crystal & symmetry & system & theory & remark & result & expt. \\
\hline
2H-tungsten disulfide & - & complex formed by nitrogen on the sulfur site and a vacant tungsten site ($\mathrm{N_{S}}$–$\mathrm{Va_{W}}$) & r2SCAN meta-GGA & - & transition level above valence band (0/-1) 0.00 eV; transition level above valence band (-1/-2) 0.45 eV & - \\
AgCuSbO$_{4}$ & Imma, no. 74 & - & r2SCAN+U & - & sizes of spin moments (with spin-orbit coupling, Cu) 0.67 μB; net spin moment (with spin-orbit coupling) 1.00 μB per formula unit & - \\
SrIr$_{2}$Zn$_{2}$B & P4/mmm, no. 123 & - & r2SCAN meta-GGA & - & bulk modulus 130 GPa & - \\
GaSe$_{2}$ & I4$_{1}$, no. 80 & - & r2SCAN meta-GGA & - & formation energy -0.50 eV/atom & - \\
Ta$_{3}$VNi$_{2}$ & Fmm2, no. 42 & - & r2SCAN meta-GGA & - & spin polarisation of the current, negative for the minority spin 0.00 %; lowest plasma frequency of any direction 2.33 eV; highest plasma frequency of any direction 3.48 eV; resistivity times mean free path 14.0 10⁻¹⁶ Ω m²; resistivity times mean free path, along the best axis 10.0 10⁻¹⁶ Ω m²; resistivity times mean free path, along the worst axis 20.7 10⁻¹⁶ Ω m² & - \\
Hf$_{3}$SiO$_{8}$ & P$\bar{4}$3m, no. 215 & - & PET-OMAD-S+D3(BJ) (machine-learned potential) & - & volume 10.1 Å³/atom & - \\
LiAg$_{2}$PS$_{4}$ & I$\bar{4}$2m, no. 121 & nickel on the lithium site ($\mathrm{Ni_{Li}}$) & r2SCAN with HSE06 band edges & further charges may be stable & transition level above valence band (+1/0) 0.71 eV; transition level below conduction band (+1/0) 2.06 eV; transition level above valence band (0/-2) 2.43 eV; transition level below conduction band (0/-2) 0.33 eV; transition level above valence band (-2/-3) 2.67 eV; transition level below conduction band (-2/-3) 0.10 eV & - \\
alpha-hafnium & - & - & rVV10 & - & lattice constant a 3.211 Å; lattice constant c 5.080 Å & a = 3.2, c = 5.06 Å (hexagonal) \\
Co$_{21}$In$_{2}$B$_{6}$ & Fm$\bar{3}$m, no. 225 & - & r2SCAN meta-GGA & - & volume 10.1 Å³/atom & - \\
HfWMn4 & F-43m & - & HSE06 hybrid DFT & - & density of states within about 0.2 eV of the Fermi level 0.679 states/eV per atom & - \\
PbHgSeS & Pm, no. 6 & - & RPA@r2SCAN & - & energy of mixing from PbHgS2 and PbHgSe2 in the P3m1 structure 4.931 meV/atom & - \\
AgAl$_{3}$As$_{2}$Se$_{2}$ & P$\bar{4}$m2, no. 115 & - & r2SCAN meta-GGA & - & largest Pockels coefficient 1.36 pm/V; largest n3r 25.6 pm/V; largest n3r over the permittivity along the field 2.75 pm/V & - \\